DFT results

crystal & symmetry & method & result \\
\hline
K3PO3S & R3c & r²SCAN & nearest neighbours (P–O) 1.54 Å; nearest neighbours (P–S) 2.12 Å; nearest neighbours (K–O) 2.70 Å \\
Pt4Cu4Au5 & I4/m & r²SCAN & nearest neighbours (Cu–Au) 2.62 Å; nearest neighbours (Pt–Cu) 2.73 Å \\
LaAgGa & Pmma & r²SCAN & nearest neighbours (Ga–Ga) 2.52 Å; nearest neighbours (Ag–Ga) 2.65 Å; nearest neighbours (La–Ga) 3.27 Å \\
NaLiNpBr6 & P-31c & r2SCAN+U & nearest neighbours (Li–Br) 2.76 Å; nearest neighbours (Np–Br) 2.77 Å; nearest neighbours (Na–Br) 3.00 Å \\
Ca₂NiTa₂O₈ & C2/c & r2SCAN+U & nearest neighbours (Ta–O) 1.86 Å; nearest neighbours (Ni–O) 2.08 Å; nearest neighbours (Ca–O) 2.19 Å \\
Ba₂Ru₇O₁₈ & P1̄ & r²SCAN & nearest neighbours (Ru–O) 1.86 Å; nearest neighbours (Ba–O) 2.72 Å \\
CsCO₂N₅ & C2/c & r²SCAN & nearest neighbours (O–N) 1.22 Å; nearest neighbours (N–N) 1.32 Å; nearest neighbours (C–N) 1.33 Å; nearest neighbours (Cs–O) 3.13 Å \\
Ti₄AlGeN₂ & P6̄m2 & r²SCAN & nearest neighbours (Ti–N) 2.08 Å; nearest neighbours (Ti–Ge) 2.70 Å; nearest neighbours (Ti–Al) 2.83 Å \\
Sc₂RuPdGa₄ & Amm2 & r²SCAN & nearest neighbours (Ru–Ga) 2.53 Å; nearest neighbours (Pd–Ga) 2.55 Å; nearest neighbours (Sc–Ru) 2.73 Å; nearest neighbours (Sc–Pd) 2.79 Å \\
C₆H₄N₂O₁₀Zn & C2/c & r2SCAN+rVV10 & nearest neighbours (O–H) 0.97 Å; nearest neighbours (O–N) 1.23 Å; nearest neighbours (C–O) 1.24 Å; nearest neighbours (C–C) 1.41 Å; nearest neighbours (Zn–O) 2.04 Å \\
Tl₄Sb₂S₅ & Cm & r2SCAN+rVV10 & nearest neighbours (Sb–S) 2.42 Å; nearest neighbours (Tl–S) 2.95 Å \\
Cu₂NiO₂ & C2/c & r²SCAN & nearest neighbours (Cu–O) 1.84 Å; nearest neighbours (Ni–O) 1.94 Å \\
La₂Bi₄O₉ & P3̄c1 & r²SCAN & nearest neighbours (Bi–O) 2.21 Å; nearest neighbours (La–O) 2.40 Å \\
BaNdMn₂O₅ & P4/mmm & r²SCAN & nearest neighbours (Mn–O) 2.00 Å; nearest neighbours (Nd–O) 2.49 Å; nearest neighbours (Ba–O) 2.81 Å \\
SrMg₂CrH₈ & P3̄m1 & r²SCAN & nearest neighbours (Cr–H) 1.67 Å; nearest neighbours (Mg–H) 1.90 Å; nearest neighbours (Sr–H) 2.68 Å \\
ScMgSn3 & Pbcm & r²SCAN & nearest neighbours (Sn–Sn) 2.98 Å; nearest neighbours (Mg–Sn) 3.00 Å; nearest neighbours (Sc–Sn) 3.03 Å \\
Ru5Al4Si & P4/mmm & r²SCAN & nearest neighbours (Ru–Si) 2.51 Å; nearest neighbours (Ru–Al) 2.56 Å \\
Ca₃Ir₂Zn & R3̄c & r²SCAN & nearest neighbours (Ir–Zn) 2.43 Å; nearest neighbours (Ca–Ir) 2.94 Å \\
Ti3OCl7 & Cm & r2SCAN+U+rVV10 & nearest neighbours (Ti–O) 1.91 Å; nearest neighbours (Ti–Cl) 2.41 Å \\
Ta₂Al₃ & Fdd2 & r²SCAN & nearest neighbours (Al–Al) 2.59 Å; nearest neighbours (Ta–Al) 2.70 Å \\
V₃Co₃Ga₂ & Pn3̄m & r²SCAN & nearest neighbours (V–Co) 2.50 Å; nearest neighbours (V–Ga) 2.50 Å; nearest neighbours (V–V) 2.50 Å \\
Mg₂HfSn & P4/mmm & r²SCAN & nearest neighbours (Hf–Sn) 3.05 Å; nearest neighbours (Mg–Mg) 3.05 Å \\
ZrAu₄Al₂ & Pnma & r²SCAN & nearest neighbours (Au–Al) 2.55 Å; nearest neighbours (Zr–Au) 2.99 Å \\
Nb₄InSiC₂ & P6̄m2 & r²SCAN & nearest neighbours (Nb–C) 2.19 Å; nearest neighbours (Nb–Si) 2.65 Å; nearest neighbours (Nb–In) 3.03 Å \\
Ba2TiPoO6 & Fm-3m & r²SCAN & nearest neighbours (Ti–O) 1.97 Å; nearest neighbours (Po–O) 2.22 Å; nearest neighbours (Ba–O) 2.97 Å \\
RbSrI₂Cl & P4/mmm & r2SCAN+rVV10 & nearest neighbours (Sr–Cl) 2.77 Å; nearest neighbours (Sr–I) 3.20 Å; nearest neighbours (Rb–I) 4.23 Å \\
ordered SrPd₂Ga₁.₅Al₀.₅ & P4̄m2 & r²SCAN & nearest neighbours (Pd–Ga) 2.53 Å; nearest neighbours (Pd–Al) 2.57 Å; nearest neighbours (Sr–Pd) 3.32 Å \\
Cs₂PuI₅Cl & Cm & r2SCAN+U & nearest neighbours (Pu–Cl) 2.58 Å; nearest neighbours (Pu–I) 3.00 Å; nearest neighbours (Cs–Cl) 3.63 Å; nearest neighbours (Cs–I) 3.92 Å \\
CaNiSn₃ & Cmmm & r²SCAN & nearest neighbours (Ni–Sn) 2.47 Å; nearest neighbours (Ca–Sn) 3.34 Å \\
iron tetrafluoride & P2₁2₁2₁ & r2SCAN+U & nearest neighbours (Fe–F) 1.71 Å \\
CaFe(NO)(CN)5·4H2O & P-1 & r2SCAN+rVV10 & nearest neighbours (O–H) 0.96 Å; nearest neighbours (O–N) 1.12 Å; nearest neighbours (C–N) 1.16 Å; nearest neighbours (Fe–N) 1.65 Å; nearest neighbours (Ca–O) 2.36 Å \\
Li4Yb3Ge2N6 & C2/m & r²SCAN & nearest neighbours (Ge–N) 1.82 Å; nearest neighbours (Li–N) 1.94 Å; nearest neighbours (Yb–N) 2.41 Å \\